RhCuF5 (#15) was studied in r2SCAN+U+rVV10, where its distance to the convex hull equals 134 meV atom⁻¹ and its density ρ equals 5.03 g/cc.
Within r2SCAN+U+rVV10, MnIn3Cl5 (I4/mcm) is found to have a distance to the convex hull of 48 meV atom⁻¹ and a density ρ of 3.93 g/cc.
Al2Na2Se3 (#12) was studied in DFT (r2SCAN), where its distance to the convex hull equals 15 meV atom⁻¹, its cohesive energy (E_coh) equals 3.53 eV per atom and its density ρ equals 3.28 g/cc.
Co2MgCaF8 (#65) was studied in r2SCAN+U, where its distance to the convex hull equals 39 meV atom⁻¹ and its density ρ equals 3.72 g/cc.
Within DFT (r2SCAN), Al4Bi2O9 (#55) is found to have a distance to the convex hull of 0.0 meV atom⁻¹, a cohesive energy (E_coh) of 5.63 eV per atom, a density ρ of 6.21 g/cc and a spin-orbit-corrected formation energy per atom of -2.602 eV per atom. When it is measured, the density is 6.12 g/cm³.
Na2LiZnBr5 (Cmc21) was studied in r2SCAN+rVV10, where its distance to the convex hull equals 37 meV atom⁻¹, its cohesive energy (E_coh) equals 2.93 eV per atom and its density ρ equals 3.78 g/cc.
Within DFT (r2SCAN), Ta2O5 (Cm) is found to have a distance to the convex hull of 56 meV atom⁻¹, a cohesive energy (E_coh) of 7.34 eV per atom, a density ρ of 8.20 g/cc and a spin-orbit-corrected formation energy per atom of -3.029 eV per atom. In the lab, Ta2O5 (phase not stated) shows a formation enthalpy of -2091.6 kJ/mol, or -3.0969 eV/atom (298 K). In the lab, Ta2O5 (rhombic) shows a cohesive energy of 7.1745 eV per atom (0 K). In the lab, Ta2O5 (β, orthorhombic) shows a density of 8.18 g/cm³.
MgCuGe2O6 (#15) was studied in DFT (r2SCAN), where its distance to the convex hull equals 52 meV atom⁻¹, its cohesive energy (E_coh) equals 4.86 eV per atom and its density ρ equals 4.96 g/cc.
Within r2SCAN+U+rVV10, Cr(NH3)2HP2O7·3H2O (#2) is found to have a distance to the convex hull of 25 meV atom⁻¹ and a density ρ of 2.15 g/cc.
Within r2SCAN+rVV10, C21H15FO2 (#4) is found to have a distance to the convex hull of 212 meV atom⁻¹, a cohesive energy (E_coh) of 5.35 eV per atom and a density ρ of 1.43 g/cc.
Within r2SCAN+rVV10, K4In2S5 (P-1) is found to have a distance to the convex hull of 3 meV atom⁻¹, a cohesive energy (E_coh) of 3.45 eV per atom and a density ρ of 2.88 g/cc.
Within r2SCAN+rVV10, CaTl3Na3Cl8 (#166) is found to have a distance to the convex hull of 36 meV atom⁻¹, a cohesive energy (E_coh) of 3.42 eV per atom, a density ρ of 3.99 g/cc and a spin-orbit-corrected formation energy per atom of -1.841 eV per atom.
ScTl3S3 (#11) was studied in r2SCAN+rVV10, where its distance to the convex hull equals 0.0 meV atom⁻¹, its cohesive energy (E_coh) equals 4.03 eV per atom, its density ρ equals 6.85 g/cc and its spin-orbit-corrected formation energy per atom equals -1.052 eV per atom.
K2TeF7 (#15) was studied in DFT (r2SCAN), where its distance to the convex hull equals 69 meV atom⁻¹, its cohesive energy (E_coh) equals 3.52 eV per atom, its density ρ equals 3.42 g/cc and its spin-orbit-corrected formation energy per atom equals -2.501 eV per atom.
CuY3O6 (#2) was studied in DFT (r2SCAN), where its distance to the convex hull equals 20 meV atom⁻¹, its cohesive energy (E_coh) equals 6.40 eV per atom and its density ρ equals 5.50 g/cc.
TaAlSrO5 (#15) was studied in DFT (r2SCAN), where its distance to the convex hull equals 9 meV atom⁻¹, its cohesive energy (E_coh) equals 6.76 eV per atom, its density ρ equals 5.87 g/cc and its spin-orbit-corrected formation energy per atom equals -3.320 eV per atom.
Within DFT (r2SCAN), Hg3K6F14 (#143) is found to have a distance to the convex hull of 67 meV atom⁻¹, a cohesive energy (E_coh) of 3.01 eV per atom, a density ρ of 4.11 g/cc and a spin-orbit-corrected formation energy per atom of -2.193 eV per atom.
LaYSb2O8 (I-4) was studied in DFT (r2SCAN), where its distance to the convex hull equals 69 meV atom⁻¹, its cohesive energy (E_coh) equals 5.52 eV per atom, its density ρ equals 6.16 g/cc and its spin-orbit-corrected formation energy per atom equals -2.530 eV per atom.
C2H8Co3O10S2 (#14) was studied in r2SCAN+rVV10, where its distance to the convex hull equals 152 meV atom⁻¹, its cohesive energy (E_coh) equals 4.34 eV per atom and its density ρ equals 3.14 g/cc.
Within DFT (r2SCAN), NH4KI2 (#141) is found to have a distance to the convex hull of 17 meV atom⁻¹, a cohesive energy (E_coh) of 2.96 eV per atom, a density ρ of 2.78 g/cc and a spin-orbit-corrected formation energy per atom of -0.764 eV per atom.
Within r2SCAN+rVV10, VKRbSeS2 (#12) is found to have a distance to the convex hull of 3 meV atom⁻¹, a cohesive energy (E_coh) of 3.94 eV per atom and a density ρ of 3.01 g/cc.
BaLiAsF6 (#149) was studied in DFT (r2SCAN), where its distance to the convex hull equals 132 meV atom⁻¹, its cohesive energy (E_coh) equals 4.29 eV per atom and its density ρ equals 3.91 g/cc.
Ca3Sb2 (tricalcium diantimonide) (#62) was studied in r2SCAN+rVV10, where its distance to the convex hull equals 3 meV atom⁻¹, its cohesive energy (E_coh) equals 3.66 eV per atom, its density ρ equals 3.80 g/cc and its spin-orbit-corrected formation energy per atom equals -1.215 eV per atom. In experiments on Ca3Sb2 (phase not stated), the formation enthalpy is -174 kcal/mol (298 K).
Within DFT (r2SCAN), RhMnTlSe3 (#63) is found to have a distance to the convex hull of 77 meV atom⁻¹, a cohesive energy (E_coh) of 3.63 eV per atom, a density ρ of 7.25 g/cc and a spin-orbit-corrected formation energy per atom of -0.551 eV per atom.